Computed values

With DFT (PBE), we obtain for ordered Zr<sub>0.5</sub>Ti<sub>0.5</sub>Ge (Pmmn) a volume of the conventional unit cell (8 atoms) of 143.6 Å³.
Calculations on ScLuAl<sub>2</sub>O<sub>6</sub> (I-42m) with DFT-LDA yield a volume of the conventional unit cell (20 atoms) of 185.0 Å³ and a volume per atom of 9.249 Å³.
With PET-OMat-S (machine-learned potential), we obtain for Ge3Sb4 (Fd-3m) a volume of the conventional unit cell (56 atoms) of 1647 Å³.
With GFN1-xTB (tight binding), we obtain for bcc Pd a volume of the conventional unit cell (2 atoms) of 31.58 Å³.
With DFT (PBE), we obtain for LiFeO2 (I41/amd) a volume of the conventional unit cell of 295.5 Å³ and a number of atoms in the cell of 32.
With r2SCAN+rVV10, we obtain for LiAsSe2 (Cc) a volume of the conventional unit cell (Z = 4) of 351.0 Å³.
With r2SCAN meta-GGA, we obtain for SrCd<sub>3</sub>Ga<sub>2</sub> (P6/mmm) a volume of the conventional unit cell (Z = 1) of 142.2 Å³ and a volume per atom of 23.71 Å³.
Calculations on SrMgPd<sub>2</sub> (R-3m) with r2SCAN meta-GGA yield a volume of the conventional unit cell (hexagonal axes) of 278.5 Å³ and a number of atoms in the cell of 12.
Calculations on Mg<sub>4</sub>IrRh<sub>3</sub> (R-3m) with DFT (PBEsol) yield a volume of the conventional unit cell (hexagonal axes) of 351.7 Å³, a number of atoms in the cell of 24 and a volume per atom of 14.65 Å³.
With r2SCANh, we obtain for LaSc<sub>15</sub>Mo<sub>8</sub>O<sub>48</sub> (Fmm2) a volume of the conventional unit cell of 3398 Å³ and a number of formula units Z of 4.
Calculations on KYCuO<sub>3</sub> (Imm2) with DFT (PBEsol) yield a volume of the conventional unit cell of 157.5 Å³ and a number of formula units Z of 2.
Calculations on In<sub>2</sub>AlGaO<sub>6</sub> (R3) with RPBE yield a volume of the conventional unit cell (hexagonal axes) of 350.4 Å³ and a number of formula units Z of 3.
Calculations on BaAgN (P42/mmc) with r2SCAN+rVV10 yield a volume of the conventional unit cell of 131.2 Å³, a number of atoms in the cell of 6 and a volume per atom of 21.86 Å³.
With r2SCAN meta-GGA, we obtain for ordered AgGaSe<sub>0.5</sub>S<sub>1.5</sub> (C2) a volume of the conventional unit cell (16 atoms) of 356.6 Å³.
Calculations on Ba<sub>2</sub>BiAlSeS<sub>4</sub> (Pnma) with r2SCAN+rVV10 yield a volume of the conventional unit cell (36 atoms) of 991.8 Å³.
With r2SCAN meta-GGA, we obtain for AgBr (F-43m) a volume of the conventional unit cell (Z = 4) of 243.8 Å³.
With DFT (PBEsol), we obtain for Ba<sub>2</sub>MoCuN (P4/mmm) a volume of the conventional unit cell (Z = 1) of 124.7 Å³.
Calculations on Hf<sub>3</sub>GeO<sub>8</sub> (I-42m) with r2SCAN+rVV10 yield a volume of the conventional unit cell (Z = 2) of 257.3 Å³.
With DFT (PBEsol), we obtain for CaPbTi<sub>2</sub>O<sub>6</sub> (P4/mmm) a volume of the conventional unit cell (10 atoms) of 116.5 Å³.
With r2SCAN meta-GGA, we obtain for KAg<sub>2</sub>SbS<sub>4</sub> (I-42m) a volume of the conventional unit cell of 406.2 Å³ and a number of formula units Z of 2.
Calculations on La<sub>3</sub>GaBr<sub>3</sub> (Pm-3m) with DFT (PBE) yield a volume of the conventional unit cell of 232.0 Å³ and a number of formula units Z of 1.
With PET-OMat-S (machine-learned potential), we obtain for VAuNi4 (F-43m) a volume of the conventional unit cell of 294.1 Å³ and a number of atoms in the cell of 24.
Calculations on TaSbO5 (P2/m) with AM05 yield a volume of the conventional unit cell of 197.7 Å³ and a number of formula units Z of 2.
Calculations on YBiMo2N6 (C2/c) with r2SCAN meta-GGA yield a volume of the conventional unit cell (Z = 4) of 619.4 Å³.
With r2SCAN+rVV10, we obtain for HgP<sub>2</sub> (R3m) a volume of the conventional unit cell (hexagonal axes, Z = 3) of 204.4 Å³.
With r2SCAN meta-GGA, we obtain for TaMoB<sub>2</sub> (Amm2) a volume of the conventional unit cell (Z = 2) of 86.00 Å³.
With r2SCAN meta-GGA, we obtain for AuIn (Cmcm) a volume of the conventional unit cell of 168.8 Å³, a number of formula units Z of 4 and a volume per atom of 21.10 Å³.
With SevenNet-l3i5 (machine-learned potential), we obtain for SrAuBi (F-43m) a volume of the conventional unit cell of 371.0 Å³, a number of atoms in the cell of 12 and a volume per atom of 30.92 Å³.
With PET-OMat-S (machine-learned potential), we obtain for Nb<sub>3</sub>Ge<sub>2</sub> (P4/mbm) a volume of the conventional unit cell (Z = 2) of 170.2 Å³.
With PET-OMat-S (machine-learned potential), we obtain for TiNi<sub>2</sub>Al (P4/mmm) a volume of the conventional unit cell of 51.68 Å³ and a number of atoms in the cell of 4.
With DFT (PBEsol), we obtain for LiAuGa (P6<sub>3</sub>/mmc) a volume of the conventional unit cell of 94.56 Å³ and a number of formula units Z of 2.
With rev-vdW-DF2, we obtain for SbAlO3 (P4mm) a volume of the conventional unit cell of 57.69 Å³, a number of atoms in the cell of 5 and a volume per atom of 11.54 Å³.